Calculated properties

Cs2TeO3 in P321
functional: PBEsol
unit cell volume: 310.9 Å³
number of atoms in the cell: 12
volume per atom: 25.91 Å³

Ca3NBi in P63/mmc
functional: OFR2
unit cell volume (10 atoms): 242.6 Å³

AgZn4 in I4/mmm
functional: r2SCAN
unit cell volume: 147.9 Å³
number of formula units Z: 2
volume per atom: 14.79 Å³

HgZn4S3Se2 in Imm2
functional: PET-OMat-S+D3(BJ) (machine-learned potential)
unit cell volume (20 atoms): 438.3 Å³
volume per atom: 21.92 Å³

YPd3Se4 in Pm-3n
functional: r2SCAN
unit cell volume (Z = 2): 341.8 Å³

CaMgZr2O6 in Pmn21
functional: PBEsol
unit cell volume (20 atoms): 241.2 Å³

MnSnVO6 in P21
functional: r2SCAN+U+rVV10
unit cell volume: 385.6 Å³
number of atoms in the cell: 36

Li5GeP3 in Imm2
functional: r2SCAN
unit cell volume (18 atoms): 295.4 Å³